Calculated properties

Task: estimate the MACE-MPA-0 (machine-learned potential) result for InAl3P4 (space group Pm, #6).
Answer: volume of the conventional unit cell 177.2 Å³ and number of formula units Z 1